B1WC predicts that BiCa3Ba3Sb2H3 (R32, #155) has a volume of the conventional unit cell (hexagonal axes, Z = 3) of 996.1 Å³. SevenNet-l3i5 (machine-learned potential) predicts that LaCrO3 (Pnma) (remark: not the ground state) has a volume of the conventional unit cell of 246.1 Å³ and a number of formula units Z of 4. optB88-vdW gives trigonal Se (P3_121, #152) (remark: doubtful: it relaxed to a cell whose proportions differ from the given one's by over 8%) a volume of the conventional unit cell of 78.67 Å³ and a number of atoms in the cell of 3. r²SCAN+D3(BJ) gives VMoSe4 (Pmma, #51) a volume of the conventional unit cell (12 atoms) of 241.6 Å³. HSE gives A15 PtTa3 a volume of the conventional unit cell of 137.6 Å³ and a number of atoms in the cell of 8. PBE+U gives VNa3F8 (Cmcm, #63) a volume of the conventional unit cell of 734.4 Å³ and a number of formula units Z of 4. LDA predicts that CoHfGe2 (P4/nmm, #129) has a volume of the conventional unit cell of 119.4 Å³, a number of formula units Z of 2 and a volume per atom of 14.93 Å³. r²SCAN gives InS2H (R3m, #160) a volume of the conventional unit cell (hexagonal axes, 12 atoms) of 254.3 Å³. r²SCAN gives Cd2SSe (P3m1, #156) a volume of the conventional unit cell of 434.4 Å³ and a number of formula units Z of 4. HSE predicts that RbLa2NaTe4 (P2/m, #10) has a volume of the conventional unit cell of 308.8 Å³ and a number of atoms in the cell of 8. r²SCAN predicts that Ru3RhB6 (P-6m2) has a volume of the conventional unit cell (10 atoms) of 94.20 Å³. Hartree-Fock gives ZnHg2Se3 (Cm, #8) a volume of the conventional unit cell of 351.9 Å³, a number of formula units Z of 2 and a volume per atom of 29.32 Å³. PET-OMAD-S (machine-learned potential) predicts that W5Ta4Ti (P4/mmm, #123) has a volume of the conventional unit cell (Z = 1) of 163.3 Å³ and a volume per atom of 16.33 Å³. r²SCAN+rVV10 gives V2TlTe4 (C2/m, #12) a volume of the conventional unit cell of 407.1 Å³ and a number of formula units Z of 2. r²SCAN gives ZnIrRh6 (P4/mmm, #123) a volume of the conventional unit cell (Z = 1) of 110.0 Å³ and a volume per atom of 13.75 Å³. r²SCAN+U gives Mn3Fe9O16 (P21/m) a volume of the conventional unit cell of 616.6 Å³, a number of atoms in the cell of 56 and a volume per atom of 11.01 Å³. r²SCAN+rVV10 gives TaSn2CoS8 (Pm, #6) a volume of the conventional unit cell (12 atoms) of 248.5 Å³. GGA-PBEsol gives Cu2Nb (Immm, #71) a volume of the conventional unit cell (Z = 2) of 80.95 Å³. r²SCAN gives BiAg2LiRb3Sb (Pm, #6) a volume of the conventional unit cell of 286.4 Å³ and a number of atoms in the cell of 8. r²SCAN predicts that C15 V2Zr (Fd-3m, #227) has a volume of the conventional unit cell of 394.1 Å³ and a number of atoms in the cell of 24. GGA-PBEsol gives Zn3PbS4 (R3m, #160) a volume of the conventional unit cell (hexagonal axes, 24 atoms) of 530.9 Å³ and a volume per atom of 22.12 Å³. SevenNet-0 (machine-learned potential) predicts that FeTaGe (P-62m, #189) has a volume of the conventional unit cell (9 atoms) of 128.5 Å³. GGA-PBEsol predicts that Al2Pt6B (Fm-3m, #225) has a volume of the conventional unit cell of 512.4 Å³ and a number of formula units Z of 4. r²SCAN gives MAX-phase GaZr2C a volume of the conventional unit cell of 136.1 Å³ and a number of formula units Z of 2.